Calculated properties

1. SrAg5 [F-43m, cubic]: HSE06 hybrid DFT density of states within about 0.2 eV of the Fermi level 0.398 states/eV per atom
2. VCrIr6 [P4/mmm, tetragonal]: DFT-LDA density of states within about 0.2 eV of the Fermi level 0.728 states/eV per atom, spin polarisation near the Fermi level 36.91 %, shear modulus (Hill average) 247.8 GPa, Young's modulus (Hill average) 608.1 GPa, elastic constant C11 735.5 GPa, elastic constant C12 133.3 GPa
3. B8 aluminum phosphide, (11-20) biaxial strain, ε = -0.75%: MN15-L density of states within about 0.2 eV of the Fermi level 0.073 states/eV per atom
4. Ru2Co [P-6m2, hexagonal], (11-20) surface, 6.6 Å thick: HSE06 hybrid DFT density of states within about 0.2 eV of the Fermi level 0.526 states/eV per atom, spin polarisation near the Fermi level -4.95 %, largest spin moment on one atom 2.239 μB
5. LaY2Ni4Zn2 [C2/m, monoclinic], (010) surface, 8.2 Å thick: HSEsol density of states within about 0.2 eV of the Fermi level 0.613 states/eV per atom
6. Ti4CN3 [Cmmm, orthorhombic], uniaxially strained by -0.8% along [010]: r2SCAN meta-GGA density of states within about 0.2 eV of the Fermi level 0.360 states/eV per atom, energy relative to the unstrained cell 1.124 meV/atom, uniaxial stress, positive in tension -4.307 GPa
7. Ta2W2Al [I4/mmm, tetragonal]: r2SCAN+rVV10 density of states within about 0.2 eV of the Fermi level 0.704 states/eV per atom
8. Zr2TaSb [P4/mmm, tetragonal]: HSE06 hybrid DFT density of states within about 0.2 eV of the Fermi level 0.380 states/eV per atom, mean Fermi velocity 5.756 10⁵ m/s
9. AgTi5 [P-6m2, hexagonal]: HSEsol density of states within about 0.2 eV of the Fermi level 0.692 states/eV per atom
10. LaRuCrSi2 [I-4m2]: r2SCAN meta-GGA density of states within about 0.2 eV of the Fermi level 0.437 states/eV per atom, spin polarisation near the Fermi level -1.51 %, shear modulus (Hill average) 70.24 GPa, Young's modulus (Hill average) 174.9 GPa, elastic constant C11 206.7 GPa, elastic constant C12 87.64 GPa
11. zeta-V4C3, (10-11) surface, 7.5 Å thick: r2SCAN meta-GGA density of states within about 0.2 eV of the Fermi level 0.501 states/eV per atom
12. Ba2IrO4 [I4/mmm, tetragonal], (100) biaxial strain, ε = +0.8%: r2SCAN+SOC density of states within about 0.2 eV of the Fermi level 0.430 states/eV per atom
13. PdNiCu2 [R-3m, rhombohedral]: WC density of states within about 0.2 eV of the Fermi level 0.722 states/eV per atom, mean Fermi velocity 4.126 10⁵ m/s, largest spin moment on one atom 0.000 μB
14. Co2Fe [I4/mcm, tetragonal], (101) surface, 8.6 Å thick: DFT (PBEsol) density of states within about 0.2 eV of the Fermi level 1.113 states/eV per atom, spin polarisation near the Fermi level -63.75 %, largest spin moment on one atom 2.843 μB
15. Pt8Ge [I4/mmm, tetragonal], (001) surface, 5.9 Å thick: HSE06 hybrid DFT density of states within about 0.2 eV of the Fermi level 0.627 states/eV per atom
16. InPd4Sb3 [Imm2, orthorhombic], (100) surface, 8.1 Å thick: rMS-RPBEl density of states within about 0.2 eV of the Fermi level 0.575 states/eV per atom
17. AgTlO2 [R-3m]: r2SCAN+D3(BJ) density of states within about 0.2 eV of the Fermi level 0.221 states/eV per atom, mean Fermi velocity 2.115 10⁵ m/s
18. TiNbSn2As2 [P4mm, tetragonal]: DFT-LDA density of states within about 0.2 eV of the Fermi level 0.328 states/eV per atom
19. Pt3Cu4 [R3m, rhombohedral], (10-10) biaxial strain, ε = +3%: DFT (PBEsol) density of states within about 0.2 eV of the Fermi level 0.525 states/eV per atom, energy relative to the unstrained cell 24.12 meV/atom, mean in-plane stress, positive in tension 9.322 GPa
20. titanium monoselenide (TiSe) [Pnma, orthorhombic], (001) biaxial strain, ε = -2.4%: r2SCAN meta-GGA density of states within about 0.2 eV of the Fermi level 0.496 states/eV per atom, energy relative to the unstrained cell 13.62 meV/atom, mean in-plane stress, positive in tension -5.070 GPa
21. HfZrMo2N4 [P2/m, monoclinic]: HSE06 hybrid DFT density of states within about 0.2 eV of the Fermi level 0.210 states/eV per atom
22. UCu5 [F-43m, cubic]: LDA+SOC density of states within about 0.2 eV of the Fermi level 1.677 states/eV per atom
23. NiSn [C2/m]: r2SCAN meta-GGA density of states within about 0.2 eV of the Fermi level 0.329 states/eV per atom, shear modulus (Hill average) 61.76 GPa, Young's modulus (Hill average) 159.8 GPa, Poisson's ratio (Hill average) 0.294, longitudinal speed of sound in a polycrystal 4.847 km/s, transverse speed of sound in a polycrystal 2.620 km/s
24. SrCaMg4In2Sn2 [Amm2, orthorhombic]: r2SCAN+D3(BJ) density of states within about 0.2 eV of the Fermi level 0.247 states/eV per atom
25. Lu2RuNi3 [R-3m, rhombohedral]: DFT-LDA density of states within about 0.2 eV of the Fermi level 0.955 states/eV per atom
26. NbW2 [Fd-3m, cubic]: r2SCAN+rVV10 density of states within about 0.2 eV of the Fermi level 1.003 states/eV per atom
27. YPt2Cu2 [I4/mmm, tetragonal], (100) surface, 7.5 Å thick: DFT (PBEsol) density of states within about 0.2 eV of the Fermi level 0.335 states/eV per atom
28. GeMnSe4 [C2/m, monoclinic]: optPBE-vdW density of states within about 0.2 eV of the Fermi level 0.389 states/eV per atom, spin polarisation near the Fermi level -4.03 %, largest spin moment on one atom 2.816 μB
29. Sc3Zn4Si2 [P-62m, hexagonal]: DFT-LDA density of states within about 0.2 eV of the Fermi level 0.345 states/eV per atom
30. Nb5VRhNi [Pmm2]: AM05 density of states within about 0.2 eV of the Fermi level 0.905 states/eV per atom
31. tin ditelluride (SnTe2) [R-3m, rhombohedral], two-dimensional structure, number of layers: 2: HSE06+D3(BJ) density of states within about 0.2 eV of the Fermi level 0.340 states/eV per atom
32. ZnCuSb2 [Amm2, orthorhombic]: DFT-LDA density of states within about 0.2 eV of the Fermi level 0.322 states/eV per atom, mean Fermi velocity 9.742 10⁵ m/s